Simulation summary

Q: What does MACE-MPA-0 (machine-learned potential) give for Pt$_{2}$S$_{2}$SeTe (No. 1) (remark: doubtful: it includes the strain energy of another functional's geometry)?
A: The energy of mixing from Pt2Se3Te and Pt2S3Te in the Cm structure is 19.64 meV/atom.